First-principles data

With r2SCAN meta-GGA, we obtain for Ga2SiTe in I-42d, tetragonal a cell volume V (16 atoms) of 412.8 Å³.

With DFT (PBEsol), we obtain for MgSn2Y in P4/mmm, tetragonal a cell volume V of 95.76 Å³ and a number of formula units Z of 1.

With HSE06 hybrid DFT, we obtain for Cs2Ge2Se5 in P21/c a unit cell volume of 2894 Å³ and a number of formula units Z of 8.

With rSCAN, we obtain for Fe2PdTi3 in P4/mmm, tetragonal a unit cell volume (Z = 1) of 81.93 Å³.

Calculations on elemental mercury in P63/mmc, hexagonal with DFT-LDA yield a unit-cell volume of 45.08 Å³ and a number of atoms in the cell of 2.

With rev-vdW-DF2, we obtain for Bi2O4Pb2S in Cmmm, orthorhombic a cell volume (Z = 2) of 393.1 Å³.

Calculations on copper gallium disulfide in Cc, monoclinic with DFT-LDA yield a unit cell volume (16 atoms) of 287.7 Å³.

With SevenNet-l3i5 (machine-learned potential), we obtain for HfNbMo2Co4Si4 in Pm a volume of the conventional unit cell (12 atoms) of 158.9 Å³ and a volume per atom of 13.24 Å³.

Calculations on zinc aluminum telluride in Fd-3m, cubic with r2SCAN meta-GGA yield a cell volume of 1543 Å³, a number of formula units Z of 8 and a volume per atom of 27.55 Å³.

Calculations on hexagonal niobium diboride with PET-OMAD-S (machine-learned potential) yield a volume of the conventional unit cell (3 atoms) of 27.33 Å³.

Calculations on GaInO6Sc2 in R3, rhombohedral with SevenNet-l3i5 (machine-learned potential) yield a volume of the unit cell (hexagonal axes) of 352.9 Å³ and a number of formula units Z of 3.

With r²SCAN+D3(BJ), we obtain for GaInSeTe in R3m, rhombohedral a cell volume (hexagonal axes) of 359.2 Å³ and a number of formula units Z of 3.

Calculations on BiSbSeTe2 in C2/m, monoclinic with PET-OMat-S+D3(BJ) (machine-learned potential) yield a volume of the conventional unit cell (20 atoms) of 615.0 Å³.

With PET-OMat-S (machine-learned potential), we obtain for Au3Ca2Pt in R-3m, rhombohedral a cell volume (hexagonal axes, Z = 3) of 375.7 Å³.

With DFT (PBEsol), we obtain for KO2Sm in R-3m, rhombohedral a unit cell volume (hexagonal axes) of 198.8 Å³ and a number of atoms in the cell of 12.

Calculations on A-site-ordered perovskite Cr4Cu3O12Y with r²SCAN+U yield a conventional cell volume of 382.8 Å³, a number of atoms in the cell of 40 and a volume per atom of 9.570 Å³.

Calculations on rock-salt PbTe in Fm-3m with PET-OMat-S (machine-learned potential) yield a volume of the unit cell of 283.9 Å³, a number of atoms in the cell of 8 and a volume per atom of 35.49 Å³.

Calculations on Al2As3In4Sb3 in P3m1, trigonal with r2SCAN meta-GGA yield a conventional cell volume (12 atoms) of 357.9 Å³ and a volume per atom of 29.82 Å³.

Calculations on HfMo2Nb in Pm, monoclinic with PET-OMat-S (machine-learned potential) yield a volume of the conventional unit cell of 70.58 Å³ and a number of atoms in the cell of 4.

With SevenNet-0 (machine-learned potential), we obtain for NiAs-type chromium monotelluride a volume of the unit cell of 93.36 Å³ and a number of formula units Z of 2.

With r2SCAN meta-GGA, we obtain for Ca2NiRh in Immm, orthorhombic a volume of the conventional unit cell (8 atoms) of 156.1 Å³.

With r2SCAN meta-GGA, we obtain for BeCd4Se5 in I-4, tetragonal a unit cell volume of 520.6 Å³ and a number of atoms in the cell of 20.

Calculations on AlCoPtTi in Pmma, orthorhombic with DFT (PBEsol) yield a unit cell volume (8 atoms) of 108.5 Å³.

With AM05, we obtain for Ga3InN3Sb in Cm, monoclinic a volume of the conventional unit cell of 304.0 Å³, a number of atoms in the cell of 16 and a volume per atom of 19.00 Å³.

With DFT (PBEsol), we obtain for CuAgCdPbSe2Te2 in P1 a volume of the conventional unit cell of 231.0 Å³, a number of atoms in the cell of 8 and a volume per atom of 28.87 Å³.

Calculations on La3O12Sb5 in I-43m, cubic with r2SCAN meta-GGA yield a volume of the conventional unit cell of 1402 Å³ and a number of atoms in the cell of 80.

Calculations on CuGe2La2Pt in P-6m2, hexagonal with r2SCAN meta-GGA yield a conventional cell volume (Z = 1) of 136.1 Å³ and a volume per atom of 22.69 Å³.

With HSE06 hybrid DFT, we obtain for Ca4CdMg3 in Im-3m, cubic a cell volume V of 493.6 Å³ and a number of formula units Z of 2.

Calculations on Ca2CrO6Os in P21/m, monoclinic with r²SCAN+U yield a cell volume (Z = 2) of 223.6 Å³.

With DFT (PBEsol), we obtain for copper a volume of the unit cell (4 atoms) of 45.39 Å³.

With SevenNet-0 (machine-learned potential), we obtain for LAO in I4/mcm, tetragonal a unit cell volume of 222.7 Å³, a number of formula units Z of 4 and a volume per atom of 11.13 Å³.

With r2SCAN meta-GGA, we obtain for CdMgO2 in I41/amd, tetragonal a volume of the conventional unit cell (16 atoms) of 181.8 Å³.